Crystal & Symmetry & Case & Functional & Remark & Result \\
\hline
MnCu4S5 & I-4 & +1% biaxial strain in the (001) plane & PBEsol+DMFT & - & γ$_{el}$ 23.36 mJ/(mol K²) \\
trigonal Ti$_6$O & P$\bar{3}$1c & +2.4% biaxial strain in the (10-10) plane & PBEsol+DMFT & - & γ$_{el}$ 9.681 mJ/(mol K²) \\
melt-quenched amorphous SiO$_2$-TeO$_2$ (50 mol% TeO$_2$, balance SiO$_2$) & - & - & r2SCAN+rVV10 & a learned potential made the glass & phonon contribution to the entropy at 300 K 2.30 k_B per atom; zero-point energy 82.7 meV atom⁻¹ \\
trigonal Zn$_2$MgN$_2$ & P$\bar{3}$m1 & - & r2SCAN, harmonic & - & ratio of upper to lower edge energy of the lowest-energy phonon gap with the r2SCAN meta-GGA (taken as 1 if gapless) 1; phonon zero-point energy computed with the r2SCAN functional 55.7 meV atom⁻¹; lattice vibrational entropy (r2SCAN, T = 298 K) 115.0 J/(mol K) \\
cubic Zr$_4$AlS$_8$ & F$\bar{4}$3m & - & r²SCAN & - & energy above the convex hull 42 meV atom⁻¹; cohesive energy (E$_{coh}$) 5.54 eV/atom; density of states at the Fermi energy 0.33 per eV per atom; bare Sommerfeld coefficient 10.0 mJ/(mol K²); ρ$_{calc}$ 3.82 g/cm³ \\
orthorhombic ZnCoEr & Imma & - & PBEsol+DMFT & - & γ$_{el}$ 6.126 mJ/(mol K²) \\
tetragonal AuMoZr$_6$ & I4/mmm & - & r²SCAN & - & energy above the convex hull 89 meV atom⁻¹; cohesive energy (E$_{coh}$) 5.52 eV/atom; density of states at the Fermi energy 0.95 per eV per atom; bare Sommerfeld coefficient 17.92 mJ/(mol K²); ρ$_{calc}$ 8.26 g/cm³; E$_{form}$ (SOC) -0.134 eV/atom \\
Pt10NiPd & P2/m & - & PBEsol+DMFT & - & γ$_{el}$ 39.89 mJ/(mol K²) \\
melt-quenched amorphous GeO$_2$-PbO-Al$_2$O$_3$ (38.7 mol% PbO and 7.5 mol% Al$_2$O$_3$, balance GeO$_2$) & - & - & r2SCAN+rVV10 & a learned potential made the glass & phonon contribution to the entropy at 300 K 2.83 k_B per atom; zero-point energy 68.7 meV atom⁻¹ \\
TiCuZnIn & Pmmm & - & r²SCAN & - & energy above the convex hull 90 meV atom⁻¹; cohesive energy (E$_{coh}$) 3.24 eV/atom; density of states at the Fermi energy 0.39 per eV per atom; bare Sommerfeld coefficient 3.72 mJ/(mol K²); ρ$_{calc}$ 7.57 g/cm³ \\
IrPd4Pt4 & I4/mmm & - & r²SCAN & - & energy above the convex hull 66 meV atom⁻¹; cohesive energy (E$_{coh}$) 5.11 eV/atom; density of states at the Fermi energy 1.39 per eV per atom; bare Sommerfeld coefficient 29.43 mJ/(mol K²); ρ$_{calc}$ 17.16 g/cm³; E$_{form}$ (SOC) 0.024 eV/atom \\
cubic WKO$_3$ & Pm$\bar{3}$m & - & r2SCAN+rVV10, harmonic & - & ratio of upper to lower edge energy of the lowest-energy phonon gap with the r2SCAN meta-GGA (taken as 1 if gapless) 1.13; phonon zero-point energy computed with the r2SCAN functional 66.4 meV atom⁻¹; lattice vibrational entropy (r2SCAN, T = 298 K) 91.5 J/(mol K) \\